{"compound": "La2GeBr2", "space_group": "P-3m1", "method": "LDA (VWN)", "remark": "doubtful: the gap is so narrow that the bands may be inverted", "hole effective mass (harmonic mean over directions) [m_0]": 0.859}
{"compound": "C₈H₇ClO₂Ru", "space_group": "#2", "method": "optB88-vdW", "remark": "doubtful", "hole effective mass (harmonic mean over directions) [m_0]": 8.059}
{"compound": "1T-tin diselenide", "system": "+0.75% biaxial strain in the (10-10) plane", "method": "r²SCAN+D3(BJ)", "hole effective mass (harmonic mean over directions) [m_0]": 1.065, "E_strain [meV per atom]": 0.587, "half-trace of the in-plane stress tensor (compression negative) [GPa]": 0.534}
{"compound": "MgSiAsP", "space_group": "C2", "system": "C2 order", "method": "SCAN", "hole effective mass (harmonic mean over directions) [m_0]": 0.332, "energy relative to the I212121 ordering [meV per atom]": 1.164}
{"compound": "Rb₂K₂CdBi₂", "space_group": "#166", "method": "TASK", "hole effective mass (harmonic mean over directions) [m_0]": 1.767}
{"compound": "Cs₃RbC₄N₄", "space_group": "#42", "method": "r²SCAN", "remark": "doubtful", "hole effective mass (harmonic mean over directions) [m_0]": 2.506}
{"compound": "MgAs₂O₆", "space_group": "#162", "method": "GGA-PBEsol", "remark": "doubtful", "hole effective mass (harmonic mean over directions) [m_0]": 3.228}
{"compound": "MgHg₂Zn₂Se₅", "space_group": "#119", "method": "mBEEF", "hole effective mass (harmonic mean over directions) [m_0]": 0.241}
{"compound": "Na₂MgSiTe₄", "space_group": "#121", "method": "r²SCAN+D4", "hole effective mass (harmonic mean over directions) [m_0]": 0.654}
{"compound": "HgZnSn₂P₄", "space_group": "#82", "method": "r²SCAN", "hole effective mass (harmonic mean over directions) [m_0]": 0.122}
{"compound": "ZrSn2C3", "space_group": "Imm2", "method": "r²SCAN", "hole effective mass (harmonic mean over directions) [m_0]": 0.582}
{"compound": "Ra2LaBiO6", "space_group": "R-3", "method": "GGA-PBEsol", "remark": "doubtful", "hole effective mass (harmonic mean over directions) [m_0]": 1.726}